Calculated properties

PET-MAD-S 1.6 (machine-learned potential) run on Co12Mo2WTi in P-6m2, hexagonal, vanadium-for-molybdenum substitution, 1 out of 6 finished: substitution energy = -0.54 eV
r2SCAN shifted to the HSE06 gap run on SnNa2Si2O7 in P-1, triclinic finished: onset of direct absorption at 1 per μm = 6.27 eV, computed onset above band gap = 0.63 eV, onset of direct absorption at 10 per μm = 7.12 eV, direct absorption at 589 nm = 0.00 per μm, efficiency of an ideal solar cell 0.5 μm thick by direct absorption = 0.0 %
r²SCAN run on Zn2In3 in P63/mmc finished: formation energy = 0.01 eV/atom
HSE run on Zn2K3O4 in C2/c, monoclinic finished: computed gap of one spin = 4.40 eV
HSE run on GaPdTiLi in F-43m, cubic finished: computed least direct gap = 1.67 eV, computed band gap with spin-orbit coupling = 1.13 eV
r²SCAN run on Y2Ir3Ga in R-3m finished: nearest neighbours (Ir–Ga) = 2.57 Å, nearest neighbours (Y–Ir) = 2.96 Å
r2SCAN+U run on KNiGa2(PO4)3·2H2O (110) surface in C2/c, monoclinic, outermost layer O, subsurface H, a half layer of O and P, from the bulk band edges finished: surface electron affinity = 3.08 eV
r²SCAN run on MnSe in P63mc, at 300 K finished: median free path (heat carriers) = 93 nm, median speed (heat carriers) = 1.8 km/s, median lifetime (heat carriers) = 51 ps